Computed values

crystal	space group	system	theory	substitutional energy [eV]
tetragonal PtCuAl₄	P4/mmm	Ag on the Cu site, 1 in 4	GGA-PBEsol	0.4